Cr$_3$RbO$_8$ (C2/m) by r2SCAN+U → volume 15.6 A^3/atom
Sn$_2$Sc$_2$La$_2$O (I4/mmm) by r2SCAN → unsigned on-site spin magnetic moment (La, w/ SOC) 0.18 Bohr magnetons, net spin moment with SOC 1.77 μB per formula unit
Mn$_4$MgP$_2$ (Cmmm) by r2SCAN → per-atom electron population of the occupied Mn(3d) states 5.7, Mn 3d-band center vs. E$_F$ (occupied states) -2.93 eV, per-atom electron population of the occupied P(3p) states 4.1, P 3p-band center vs. E$_F$ (occupied states) -4.78 eV
Y$_{13}$La$_3$O$_{24}$ (C2), at T = 600 K by r2SCAN → cubic force at classical thermal amplitudes (% of harmonic) 21, four-phonon percentage of the total scattering rate of heat-carrying phonons 4, percentage of κ$_{lat}$ carried by phonon coherences 20
V$_3$Zn$_2$LiO$_8$ (C2/m) by HSE06 → calculated E$_{gap}$ 1.92 eV
Zr3Ti3Ge2P (P-62m) by r2SCAN → volume 17.5 A^3/atom
Zn$_4$AuAgLa$_2$ (Amm2) by r2SCAN → per-atom electron population of the occupied Au(5d) states 9.6, Au 5d-band center vs. E$_F$ (occupied states) -4.92 eV, per-atom electron population of the occupied Zn(3d) states 10, Zn 3d-band center vs. E$_F$ (occupied states) -7.40 eV
4H-SiC channel with an a-Ba$_{0.6}$Si$_{0.4}$O$_{1.4}$ dielectric by r2SCAN with hybrid band edges (remark: a learned potential made the glass; this method failed a lab check: barrier for electrons) → electron tunneling barrier 1.07 eV
MoPbLiF$_6$ (P$\bar{3}$1c) by r2SCAN+U → volume 14.7 A^3/atom
V$_2$NaO$_4$ (Pmmn) by r2SCAN+U shifted to the HSE06 gap → calculated absorption onset energy minus bandgap 0.04 eV, energy at which direct absorption first reaches 10 per micrometre 1.88 eV, 589 nm absorption coefficient due to k-conserving transitions 21 per μm, ideal solar cell efficiency for a 0.5 μm thick absorber with direct absorption only 31.1 %
NpZnF$_6$ (Fm$\bar{3}$m) by r2SCAN → unsigned on-site spin magnetic moment (Np, w/ SOC) 2.45 Bohr magnetons, net spin moment with SOC 2.87 μB per formula unit
ZnPdSc$_2$ (Fm$\bar{3}$m) by r2SCAN → real part of the dielectric function at 633 nm -3.1, imaginary permittivity ε″ at 633 nm 6.4
CdSe/Cd0.3125Mg0.6875S0.9375Se0.0625 on Zn0.375Cd0.625Se(001) by HSE06 + spin-orbit coupling → conduction band discontinuity ΔE$_c$ (positive if higher in the second layer) 0.989 eV, valence band discontinuity ΔE$_v$ (positive if higher in the first layer) 0.934 eV, calculated E$_g$(first layer) 1.33 eV, calculated E$_g$(second layer) 3.25 eV
SnRh$_4$ZrMg$_2$ (P4/mmm) by r2SCAN (remark: metallic, and in good metals electrons carry most of the heat) → ratio of bulk modulus to shear modulus 2.39, v$_l$ 5.38 km s⁻¹, S-wave velocity V$_S$ 2.79 km s⁻¹, average acoustic velocity 3.12 km s⁻¹, Debye temperature 370 K, κ$_{min}$ 0.97 W/m-K
SrPdCuZn (R3m) by r2SCAN → product of resistivity and electron mean free path along the least favourable axis 31.2 ×10⁻¹⁶ Ω m²
VCrMnGa (F-43m) by r2SCAN → formation energy per atom -0.22 eV atom⁻¹
ordered NiSe$_{1.5}$S$_{0.5}$, neutral $\mathrm{Se_{Ni}}$ center (next to 2 S and 4 Se) in a sheet, 36-atom simulation cell by r2SCAN → thickness t measured between outermost atomic centres 2.950 angstrom, avg. 1NN radial relaxation around the defect (+ outward, − inward) 0.217 angstrom, maximum change in position of a host atom 0.257 angstrom
amorphous Zr67Co33 by r2SCAN (remark: a learned potential made the glass; this method failed its lab check) → κ$_{ph}$ at room temperature 0.63 W/m-K
ZrB2P2 (P-6m2) by r2SCAN → K$_0$ 152 GPa
Pd$_2$N$_2$F$_3$ (C2/m) by r2SCAN+rVV10 → hull distance 158 meV per atom, cohesive energy E$_c$ 3.79 eV atom⁻¹, D$_{calc}$ 4.68 g/cm3
Mg2TiZn6 (P6/mmm) by r2SCAN → per-atom electron population of the occupied Ti(3d) states 3.3, Ti 3d-band center vs. E$_F$ (occupied states) -1.46 eV, per-atom electron population of the occupied Zn(3d) states 10, Zn 3d-band center vs. E$_F$ (occupied states) -7.68 eV
ZnBa$_2$F$_6$ (I4/mmm), hole-type charge carriers by r2SCAN + spin-orbit coupling → peak τ-scaled power factor σS²/τ at room temperature 26 ×10¹⁰ W/(m K² s), peak τ-scaled power factor σS²/τ at 600 K 34 ×10¹⁰ W/(m K² s), peak τ-scaled power factor σS²/τ at 900 K 39 ×10¹⁰ W/(m K² s)
AlGaK$_2$F$_6$ (R$\bar{3}$) by r2SCAN + spin-orbit coupling → valence-band spin-splitting energy 0.00 meV, k-linear spin-splitting coefficient of the valence band 0.00 eV Å, conduction-band spin splitting Δ$_c$ 0.00 meV, CB spin-splitting coefficient α 0.00 eV Å
tantalum pentafluoride (P2$_1$/c) by r2SCAN+rVV10 → Ta-site V$_{zz}$ 57.4 ×10²¹ V/m², Ta-site field-gradient asymmetry parameter 0.01, absolute value of the nuclear quadrupole coupling constant of tantalum 4400 MHz, highest Ta NQR frequency 943 MHz
CuMnLa$_2$As$_2$O$_2$ (P$\bar{4}$m2), at T = 300 K by r2SCAN → frequency at 50% cumulative lattice thermal conductivity 59 cm^-1, frequency at 90% cumulative lattice thermal conductivity 334 cm^-1
LaScNi2P2 (P-3m1) by r2SCAN → ratio of absorption cross-section to particle volume for a small sphere suspended in water at wavelengths of 400 to 700 nm 16 μm²/μm³, ratio of absorption cross-section to particle volume for a small sphere suspended in water at wavelengths of 700 to 1350 nm 6.3 μm²/μm³
monoclinic HfO2 (P21/c), La on Hf's site next to interstitial H by HSE06 (remark: shallow levels aren't counted) → minimum stable defect charge q -2 e
AlPd$_2$Fe$_2$ (R$\bar{3}$m) by LDA → electronic DOS in a window of about ±0.2 eV centered on the Fermi energy 0.933 states/eV per atom, spin polarization near E$_F$ -57.63 %, maximum site-projected spin moment 2.593 Bohr magnetons
P4$_2$/mnm GeO$_2$(101) deposited on P2$_1$/c La$_2$Si$_2$O$_7$(001) by r2SCAN+rVV10 → work of separation 1.74 J m-2, minimum interfacial distance 1.83 angstrom, interface dipole 0.756 eV
Bi$_4$SiSe$_7$ (P$\bar{3}$m1) by r2SCAN+rVV10 → ΔE(VB1–VB2) 0.10 eV
Ga$_2$ZnAg$_2$Mg (P2$_1$/m) by r2SCAN → average QTAIM charge of Mg 1.55 e, average QTAIM charge of Ag -0.68 e, average QTAIM charge of Zn -0.10 e, average QTAIM charge of Ga -0.05 e
WHfC (P31m), $\mathrm{Nb_{W}}$ center, with 16.7% niobium by HSE06 → electronic DOS in a window of about ±0.4 eV centered on the Fermi energy 0.387 states/eV per atom